Calculations on holes in the valence band of inverse perovskite OSnSr3 with HSE06 with spin–orbit coupling yield a Seebeck coefficient at 300 K (doping 1e+19 per cm³) of 77 μV/K and a Seebeck coefficient at 300 K (doping 1e+20 per cm³) of 38 μV/K.
With HSE06 with spin–orbit coupling, we obtain for electrons as charge carriers in N6Si2Sr5 (C2/c, monoclinic) a Seebeck coefficient at 300 K (doping 1e+18 per cm³) of -382 μV/K, a Seebeck coefficient at 300 K (doping 1e+19 per cm³) of -194 μV/K and a Seebeck coefficient at 300 K (doping 1e+20 per cm³) of -57 μV/K.
With r2SCAN with spin–orbit coupling, we obtain for holes in ZnIn2SnO6 (R3) a Seebeck coefficient at 300 K (doping 1e+18 per cm³) of 766 μV/K, a Seebeck coefficient at 300 K (doping 1e+19 per cm³) of 568 μV/K, a Seebeck coefficient at 300 K (doping 1e+20 per cm³) of 371 μV/K and a Seebeck coefficient at 300 K (doping 1e+21 per cm³) of 188 μV/K.
Calculations on holes in the valence band of AgGaS5Zn3 (P1, triclinic) with r2SCAN with spin–orbit coupling yield a Seebeck coefficient at 300 K (doping 1e+18 per cm³) of 587 μV/K, a Seebeck coefficient at 300 K (doping 1e+19 per cm³) of 390 μV/K, a Seebeck coefficient at 300 K (doping 1e+20 per cm³) of 207 μV/K and a Seebeck coefficient at 300 K (doping 1e+21 per cm³) of 73 μV/K.
With r2SCAN with spin–orbit coupling, we obtain for electrons as charge carriers in Sr(OH)2 (strontium dihydroxide) (Pnma, orthorhombic) a Seebeck coefficient at 300 K (doping 1e+18 per cm³) of -396 μV/K, a Seebeck coefficient at 300 K (doping 1e+19 per cm³) of -206 μV/K and a Seebeck coefficient at 300 K (doping 1e+20 per cm³) of -65 μV/K.
With HSE06 with spin–orbit coupling, we obtain for holes in the valence band of LaO6SbSn (P312, trigonal) a Seebeck coefficient at 300 K (doping 1e+18 per cm³) of 769 μV/K, a Seebeck coefficient at 300 K (doping 1e+19 per cm³) of 571 μV/K, a Seebeck coefficient at 300 K (doping 1e+20 per cm³) of 374 μV/K and a Seebeck coefficient at 300 K (doping 1e+21 per cm³) of 184 μV/K.
With r2SCAN with spin–orbit coupling, we obtain for holes in Sc3TaO7 (C2221) a Seebeck coefficient at 300 K (doping 1e+18 per cm³) of 641 μV/K, a Seebeck coefficient at 300 K (doping 1e+19 per cm³) of 444 μV/K, a Seebeck coefficient at 300 K (doping 1e+20 per cm³) of 259 μV/K and a Seebeck coefficient at 300 K (doping 1e+21 per cm³) of 107 μV/K.
With r2SCAN with spin–orbit coupling, we obtain for holes in the valence band of vacancy-ordered double perovskite Cs2I6Pd (remark: The undoped crystal's own electrons and holes change the coefficient by 10 μV/K or more up to 10²⁰ per cm³ at 300 K, up to 10²⁰ at 600 K and up to 10²¹ at 900 K, and the second set's often at heavier doping and lower temperature too. Those values, of which some even have their sign reversed, hang on the gap, and on giving electrons and holes the same relaxation time. r2SCAN usually makes a gap too narrow. HSE06 gives these bands a gap of 0.40 eV) a Seebeck coefficient at 300 K (doping 1e+18 per cm³) of -82 μV/K, a Seebeck coefficient at 300 K (doping 1e+19 per cm³) of -36 μV/K, a Seebeck coefficient at 300 K (doping 1e+20 per cm³) of 169 μV/K and a Seebeck coefficient at 300 K (doping 1e+21 per cm³) of 96 μV/K.
With r2SCAN with spin–orbit coupling, we obtain for electrons as charge carriers in Ba2O7Ta2 (C2/m, monoclinic) a Seebeck coefficient at 300 K (doping 1e+18 per cm³) of -416 μV/K, a Seebeck coefficient at 300 K (doping 1e+19 per cm³) of -224 μV/K and a Seebeck coefficient at 300 K (doping 1e+20 per cm³) of -74 μV/K.
Calculations on holes in the valence band of GeHfO5Sr (C2/c, monoclinic) with HSE06 with spin–orbit coupling yield a Seebeck coefficient at 300 K (doping 1e+18 per cm³) of 680 μV/K, a Seebeck coefficient at 300 K (doping 1e+19 per cm³) of 482 μV/K, a Seebeck coefficient at 300 K (doping 1e+20 per cm³) of 286 μV/K and a Seebeck coefficient at 300 K (doping 1e+21 per cm³) of 95 μV/K.
Calculations on holes in the valence band of O4Sr3Zn (Cmmm, orthorhombic) with HSE06 with spin–orbit coupling yield a Seebeck coefficient at 300 K (doping 1e+18 per cm³) of 644 μV/K, a Seebeck coefficient at 300 K (doping 1e+19 per cm³) of 447 μV/K, a Seebeck coefficient at 300 K (doping 1e+20 per cm³) of 264 μV/K and a Seebeck coefficient at 300 K (doping 1e+21 per cm³) of 129 μV/K.
With r2SCAN with spin–orbit coupling, we obtain for electrons as charge carriers in ordered ZnTe0.5Se0.5 (P3m1, trigonal) a Seebeck coefficient at 300 K (doping 1e+18 per cm³) of -242 μV/K, a Seebeck coefficient at 300 K (doping 1e+19 per cm³) of -88 μV/K and a Seebeck coefficient at 300 K (doping 1e+20 per cm³) of -25 μV/K.